Computed values

1. rutile-type RuO$_2$, tungsten on the ruthenium site (W$_\text{Ru}$), sublattice concentration 1/8: r²SCAN (remark: doubtful: it includes the strain energy of another functional's geometry) energy of substitution -3.17 eV
2. W$_3$MoS$_4$Se$_4$ in #156, arsenic on the sulfur site (As$_\text{S}$) (site 3 of 4), sublattice concentration 1/12: PBE+D3(BJ) energy of substitution 1.98 eV
3. HfSnO4 in Pmn21, Pb substituting for Sn, 1 in 4: GGA-PBEsol (remark: doubtful: it includes the strain energy of another functional's geometry) energy of substitution 2.65 eV
4. MoWSSe$_3$ in #156, arsenic on the selenium site (As$_\text{Se}$) (site 3 of 3), sublattice concentration 1/12: DFT-LDA (remark: doubtful: it includes the strain energy of another functional's geometry) energy of substitution 1.47 eV
5. WMoB4 in R3m, S substituting for B (site 2 of 4), 1 in 16: DFT-LDA energy of substitution 2.03 eV
6. K2GeAs2 in C2/c, Se substituting for As, 1 in 12: GGA-PBEsol (remark: doubtful: it includes the strain energy of another functional's geometry) energy of substitution -0.59 eV
7. copper cobalt sulfide (CuCo$_2$S$_4$) in #141, bismuth on the copper site (Bi$_\text{Cu}$), sublattice concentration 1/4: rev-vdW-DF2 (remark: doubtful: it includes the strain energy of another functional's geometry) energy of substitution 2.05 eV
8. NaScO2 in R-3m, Pb substituting for Na, under +4.5% of biaxial strain in the (0001) plane, 1 in 7: GGA-PBE (remark: doubtful: it includes the strain energy of another functional's geometry) energy of substitution 4.14 eV
9. GeSb$_2$Se$_4$ in #160, aluminum on the germanium site (Al$_\text{Ge}$), sublattice concentration 1/4: rev-vdW-DF2 (remark: doubtful) energy of substitution -0.57 eV
10. gallium aluminum phosphide (GaAl$_4$P$_5$) in #8, arsenic on the phosphorus site (As$_\text{P}$) (site 3 of 5), sublattice concentration 1/15: optB88-vdW (remark: doubtful: it includes the strain energy of another functional's geometry) energy of substitution 0.27 eV
11. Cd$_2$SeTe in #156, arsenic on the tellurium site (As$_\text{Te}$), sublattice concentration 1/9: PET-OMat-S (machine-learned potential) energy of substitution 1.11 eV
12. CoSi2 in I4/mmm, Al substituting for Si, under -1.2% of biaxial strain in the (001) plane, 1 in 16: PET-MAD-S 1.6 (machine-learned potential) energy of substitution 0.21 eV
13. Pd$_3$P$_2$S$_8$ in #164, silicon on the phosphorus site (Si$_\text{P}$), sublattice concentration 1/4: PBE+D3(BJ) energy of substitution -0.07 eV
14. WO3 in P-421m, F substituting for O (next to 1 W), 1 in 24: r²SCAN energy of substitution -0.79 eV
15. hafnium titanium nitride (HfTiN$_2$) in #123, sodium on the hafnium site (Na$_\text{Hf}$), sublattice concentration 1/8: MACE-MPA-0 (machine-learned potential) energy of substitution 2.61 eV
16. In2Ga2As3Sb in R3m, Fe substituting for Ga (site 2 of 2), 1 in 8: GGA-PBE (remark: doubtful: it includes the strain energy of another functional's geometry) energy of substitution 1.88 eV